First-principles data

We ran GGA-PBEsol on Cs2 Pt1 S4 Sn2 (#69) and found that its unit cell volume is 1157 Å³ and its number of atoms in the cell is 36. We ran GGA-PBEsol on NiVBiO6 (Cc) and found that its unit cell volume is 492.2 Å³, its number of formula units Z is 4 and its volume per atom is 13.67 Å³. When Pd4 Sb4 Zr3 (#121) is calculated with PET-MAD-S 1.6 (machine-learned potential), the volume of the unit cell (22 atoms) is 506.7 Å³. We ran r2SCAN meta-GGA on Li15 Pd1 Te8 (#132) and found that its unit cell volume (48 atoms) is 1109 Å³. When potassium diiodoaurate(I) (KAuI₂) (#12) is calculated with optB88-vdW (remark: doubtful: it relaxed to a cell whose proportions differ from the given one's by over 8%), the unit cell volume is 416.9 Å³ and the number of formula units Z is 2. When O4 Ti2 V1 (#12) is calculated with r2SCANh, the cell volume V (14 atoms) is 153.4 Å³. When Nd4Si2O7S3 (I41/amd) is calculated with r2SCAN meta-GGA, the cell volume V is 2031 Å³ and the number of atoms in the cell is 128. When Ba1 La2 O2 (#139) is calculated with r2SCAN meta-GGA, the volume of the conventional unit cell (10 atoms) is 348.9 Å³ and the volume per atom is 34.89 Å³. We ran r2SCAN meta-GGA on V4 W3 (#166) and found that its unit-cell volume (hexagonal axes, 21 atoms) is 301.6 Å³ and its volume per atom is 14.36 Å³. When Ru1 Si2 (#123) is calculated with r2SCAN meta-GGA, the unit cell volume (3 atoms) is 42.78 Å³ and the volume per atom is 14.26 Å³. When Mn1 Sn1 Te4 Tl2 (#121) is calculated with r2SCAN meta-GGA (remark: not the ground state), the unit cell volume (16 atoms) is 534.3 Å³. When S3 Se1 W2 (#156) is calculated with rev-vdW-DF2, the cell volume is 111.6 Å³, the number of atoms in the cell is 6 and the volume per atom is 18.60 Å³. When NaCl-type gadolinium monophosphide is calculated with r2SCAN+D3(BJ), the conventional cell volume is 186.0 Å³ and the number of formula units Z is 4. When Ta2V4Ge3N3 (C2/c) is calculated with r2SCAN meta-GGA, the unit cell volume (Z = 4) is 597.1 Å³ and the volume per atom is 12.44 Å³. We ran r2SCAN+rVV10 on Na2PaU2Se6 (C2/m) and found that its volume of the conventional unit cell is 627.9 Å³ and its number of formula units Z is 2. We ran GGA-PBEsol on Ca2AuCuP2 (P-6m2) and found that its unit-cell volume (6 atoms) is 115.0 Å³.